DFT results

crystal	space group	functional	result
MgHgP2O7	P-1	r2SCAN + SOC	spin splitting ΔE_VB 0.00 meV; k-linear spin-splitting coefficient of the valence band 0.00 eV Å; magnitude of the conduction-band spin splitting 0.00 meV; spin-splitting coefficient α for conduction electrons 0.00 eV Å
P2NHF4	P21/c	r2SCAN + SOC	spin splitting ΔE_VB 0.00 meV; k-linear spin-splitting coefficient of the valence band 0.00 eV Å; magnitude of the conduction-band spin splitting 0.00 meV; spin-splitting coefficient α for conduction electrons 0.00 eV Å
Ag3BiSe3	R3c	r2SCAN + SOC	spin splitting ΔE_VB 5 meV; k-linear spin-splitting coefficient of the valence band 0.24 eV Å; magnitude of the conduction-band spin splitting 400 meV
SiNCl	Pca21	r2SCAN + SOC	spin splitting ΔE_VB 9 meV; k-linear spin-splitting coefficient of the valence band 0.10 eV Å; magnitude of the conduction-band spin splitting 0.00 meV
BS2	P21/c	r2SCAN + SOC	spin splitting ΔE_VB 0.00 meV; k-linear spin-splitting coefficient of the valence band 0.00 eV Å; magnitude of the conduction-band spin splitting 0.00 meV; spin-splitting coefficient α for conduction electrons 0.00 eV Å
Na4BeH6	Cc	r2SCAN + SOC	spin splitting ΔE_VB 0.00 meV; magnitude of the conduction-band spin splitting 1 meV
C18H13Cl2N3OS	P-1	r2SCAN + SOC	spin splitting ΔE_VB 0.00 meV; k-linear spin-splitting coefficient of the valence band 0.00 eV Å; magnitude of the conduction-band spin splitting 0.00 meV; spin-splitting coefficient α for conduction electrons 0.00 eV Å
CaAsS3	P21/c	r2SCAN + SOC	spin splitting ΔE_VB 0.00 meV; k-linear spin-splitting coefficient of the valence band 0.00 eV Å; magnitude of the conduction-band spin splitting 0.00 meV; spin-splitting coefficient α for conduction electrons 0.00 eV Å
Cs4SnSiSe6	Cm	r2SCAN + SOC	spin splitting ΔE_VB 0.00 meV; k-linear spin-splitting coefficient of the valence band 0.10 eV Å; magnitude of the conduction-band spin splitting 0.00 meV
pyrite-type GeN2	-	r2SCAN + SOC	spin splitting ΔE_VB 0.00 meV; k-linear spin-splitting coefficient of the valence band 0.00 eV Å; magnitude of the conduction-band spin splitting 0.00 meV; spin-splitting coefficient α for conduction electrons 0.00 eV Å
K3SbTe3	P213	r2SCAN + SOC	spin splitting ΔE_VB 18 meV; magnitude of the conduction-band spin splitting 2 meV; spin-splitting coefficient α for conduction electrons 0.06 eV Å
CaSc2Te4	P2/m	r2SCAN + SOC	spin splitting ΔE_VB 0.00 meV; k-linear spin-splitting coefficient of the valence band 0.00 eV Å; magnitude of the conduction-band spin splitting 0.00 meV; spin-splitting coefficient α for conduction electrons 0.00 eV Å
RbReO2F4	P-421m	r2SCAN + SOC	spin splitting ΔE_VB 0.00 meV; magnitude of the conduction-band spin splitting 77 meV
C22H36N4O12	P-1	r2SCAN + SOC	spin splitting ΔE_VB 0.00 meV; k-linear spin-splitting coefficient of the valence band 0.00 eV Å; magnitude of the conduction-band spin splitting 0.00 meV; spin-splitting coefficient α for conduction electrons 0.00 eV Å
BaYCuTe3	P21/m	r2SCAN + SOC	spin splitting ΔE_VB 0.00 meV; k-linear spin-splitting coefficient of the valence band 0.00 eV Å; magnitude of the conduction-band spin splitting 0.00 meV; spin-splitting coefficient α for conduction electrons 0.00 eV Å
Ca6N3HI2	P-3m1	r2SCAN + SOC	spin splitting ΔE_VB 0.00 meV; k-linear spin-splitting coefficient of the valence band 0.00 eV Å; magnitude of the conduction-band spin splitting 0.00 meV; spin-splitting coefficient α for conduction electrons 0.00 eV Å
InMoO4	P-3m1	r2SCAN + SOC	spin splitting ΔE_VB 0.00 meV; k-linear spin-splitting coefficient of the valence band 0.00 eV Å; magnitude of the conduction-band spin splitting 0.00 meV; spin-splitting coefficient α for conduction electrons 0.00 eV Å
CsCdIrBr6	P312	r2SCAN + SOC	spin splitting ΔE_VB 58 meV; magnitude of the conduction-band spin splitting 5 meV
RbLi2(OH)3	P21/m	r2SCAN + SOC	spin splitting ΔE_VB 0.00 meV; k-linear spin-splitting coefficient of the valence band 0.00 eV Å; magnitude of the conduction-band spin splitting 0.00 meV; spin-splitting coefficient α for conduction electrons 0.00 eV Å
Cs2AuICl6	I4/mmm	r2SCAN + SOC	spin splitting ΔE_VB 0.00 meV; k-linear spin-splitting coefficient of the valence band 0.00 eV Å; magnitude of the conduction-band spin splitting 0.00 meV; spin-splitting coefficient α for conduction electrons 0.00 eV Å
ordered Hf0.25Zr0.75O2	P1	r2SCAN + SOC	spin splitting ΔE_VB 0.00 meV; magnitude of the conduction-band spin splitting 32 meV
RbKPbS2	C2/m	r2SCAN + SOC	spin splitting ΔE_VB 0.00 meV; k-linear spin-splitting coefficient of the valence band 0.00 eV Å; magnitude of the conduction-band spin splitting 0.00 meV; spin-splitting coefficient α for conduction electrons 0.00 eV Å
alpha-ZnP2	P43212	r2SCAN + SOC	spin splitting ΔE_VB 10 meV; magnitude of the conduction-band spin splitting 0.00 meV
MgTe	P63/mmc	r2SCAN + SOC	spin splitting ΔE_VB 0.00 meV; k-linear spin-splitting coefficient of the valence band 0.00 eV Å; magnitude of the conduction-band spin splitting 0.00 meV; spin-splitting coefficient α for conduction electrons 0.00 eV Å
ScNbO4	C2/c	r2SCAN + SOC	spin splitting ΔE_VB 0.00 meV; k-linear spin-splitting coefficient of the valence band 0.00 eV Å; magnitude of the conduction-band spin splitting 0.00 meV; spin-splitting coefficient α for conduction electrons 0.00 eV Å
Li4Sc3SbS8	R-3m	r2SCAN + SOC	spin splitting ΔE_VB 0.00 meV; k-linear spin-splitting coefficient of the valence band 0.00 eV Å; magnitude of the conduction-band spin splitting 0.00 meV; spin-splitting coefficient α for conduction electrons 0.00 eV Å
Rb5Au3O2	Pbam	r2SCAN + SOC	spin splitting ΔE_VB 0.00 meV; k-linear spin-splitting coefficient of the valence band 0.00 eV Å; magnitude of the conduction-band spin splitting 0.00 meV; spin-splitting coefficient α for conduction electrons 0.00 eV Å
Pb6Sb2O13	Imm2	r2SCAN + SOC	spin splitting ΔE_VB 1 meV; magnitude of the conduction-band spin splitting 0.00 meV
SrAuSbTe3	P21/m	r2SCAN + SOC	spin splitting ΔE_VB 0.00 meV; k-linear spin-splitting coefficient of the valence band 0.00 eV Å; magnitude of the conduction-band spin splitting 0.00 meV; spin-splitting coefficient α for conduction electrons 0.00 eV Å
CuInHfS4	Imma	r2SCAN + SOC	spin splitting ΔE_VB 0.00 meV; k-linear spin-splitting coefficient of the valence band 0.00 eV Å; magnitude of the conduction-band spin splitting 0.00 meV; spin-splitting coefficient α for conduction electrons 0.00 eV Å
C6H4BF3N2Se	P-1	r2SCAN + SOC	spin splitting ΔE_VB 0.00 meV; k-linear spin-splitting coefficient of the valence band 0.00 eV Å; magnitude of the conduction-band spin splitting 0.00 meV; spin-splitting coefficient α for conduction electrons 0.00 eV Å
ordered Hg0.5Zn0.5S	R3m	r2SCAN + SOC	spin splitting ΔE_VB 0.00 meV; k-linear spin-splitting coefficient of the valence band 0.08 eV Å; magnitude of the conduction-band spin splitting 0.00 meV; spin-splitting coefficient α for conduction electrons 0.09 eV Å